Calculated properties

crystal; symmetry; functional; remark; result
cubic titanium disulfide; -; GFN1-xTB (tight binding); -; "unit cell volume 901.5 Å³; number of atoms in the cell 48"
tetragonal thorium nitride bromide; P4/nmm, #129; DFT-HSE06; doubtful: it relaxed to a cell whose proportions differ from the given one's by over 8%; unit cell volume (Z = 2) 144.7 Å³
B2 ruthenium aluminide; -; DFT-r2SCAN; -; volume of the unit cell (Z = 1) 26.52 Å³
tetragonal Sr2HfTiO6; I4/m, #87; SevenNet-l3i5+D3(BJ) (machine-learned potential); -; "volume of the unit cell 256.6 Å³; number of formula units Z 2"